Within MS2, AsBr2Ca3I (space group P4/mmm, No. 123) is found to have a reciprocal of the direction-averaged inverse hole effective mass of 0.411 m0.

Au2BaS2Se2Sn (space group C2, No. 5) was studied in GGA-PBEsol, where its reciprocal of the direction-averaged inverse hole effective mass equals 0.462 m0.

Within GGA-PBEsol, CaPdO3 (calcium palladium oxide) (space group P63/mmc, No. 194) is found to have a reciprocal of the direction-averaged inverse hole effective mass of 1.979 m0.

Li2O (space group Pnma) was studied in GGA-PBEsol (remark: doubtful), where its reciprocal of the direction-averaged inverse hole effective mass equals 1.504 m0.

Within optB88-vdW, SSn6Te5 (space group C2/m, No. 12) (remark: doubtful: the gap is so narrow that the bands may be inverted) is found to have a reciprocal of the direction-averaged inverse hole effective mass of 0.061 m0.

ordered Si0.5Ge0.5O2 (space group Cmmm, No. 65) was studied in r²SCAN, where its reciprocal of the direction-averaged inverse hole effective mass equals 1.270 m0.

Within GGA-PBEsol, Cs2PdS2 (space group Cmc21) is found to have a reciprocal of the direction-averaged inverse hole effective mass of 1.262 m0.

Within HLE17, GeOPt (space group Pca21, No. 29) is found to have a reciprocal of the direction-averaged inverse hole effective mass of 1.139 m0.

Within r²SCAN, ordered ZrGe0.5Si0.5O4 (space group I-4, No. 82) is found to have a reciprocal of the direction-averaged inverse hole effective mass of 1.567 m0.

Within LAK, Sr3Al2S6 (space group I4/mmm) is found to have a reciprocal of the direction-averaged inverse hole effective mass of 0.547 m0.

ordered Mg0.25Zn0.75SnAs2 (space group P1, No. 1) was studied in r²SCAN, where its reciprocal of the direction-averaged inverse hole effective mass equals 0.111 m0.

GeS2 (space group P21/c, No. 14) was studied in GGA-PBEsol (remark: doubtful), where its reciprocal of the direction-averaged inverse hole effective mass equals 0.645 m0.